DFT results

Q: What does r2SCAN+U+rVV10 give for BiMnO₃ [Cc]?
A: The unit cell volume (Z = 4) is 244.4 Å³.

Task: estimate the SevenNet-l3i5 (machine-learned potential) result for CoFeNi₆ [P4/mmm].
Answer: unit cell volume 87.33 Å³ and number of formula units Z 1

Task: estimate the SOGGA result for ordered ZnS₀.₂Se₀.₈ [I4̄m2].
Answer: unit cell volume 430.3 Å³ and number of atoms in the cell 20

Q: What does r2SCAN+D3(BJ)-ATM give for BeMg₂Te₄Zn [P4̄2m]?
A: The unit cell volume is 232.4 Å³ and the number of atoms in the cell is 8.

Q: What does DFT (r2SCAN) give for NOY₂ [C2/m]?
A: The unit cell volume (Z = 2) is 113.6 Å³ and the volume per atom is 14.20 Å³.

Q: What does DFT (r2SCAN) give for MgS [P3m1]?
A: The unit cell volume is 272.3 Å³ and the number of formula units Z is 6.

Task: estimate the DFT (PBEsol) result for Ag2Te3Mo3O16 [C2].
Answer: unit cell volume (Z = 2) 659.3 Å³

Task: estimate the DFT (PBE) result for TiCrO3 [R3c].
Answer: unit cell volume (hexagonal axes) 302.9 Å³, number of formula units Z 6 and volume per atom 10.10 Å³

Q: What does DFT (r2SCAN) give for H₆K₂Ni [Fm3̄m]?
A: The unit cell volume (36 atoms) is 497.5 Å³.

Q: What does PET-OMat-S (machine-learned potential) give for NbTaTi [I4mm]?
A: The unit cell volume (Z = 2) is 107.6 Å³.

Q: What does PW91 give for STi [P6̄m2]?
A: The unit cell volume (Z = 1) is 30.11 Å³.

Q: What does DFT (r2SCAN) give for Cs2HfF6 [P-3m1]?
A: The unit cell volume is 176.0 Å³, the number of formula units Z is 1 and the volume per atom is 19.56 Å³.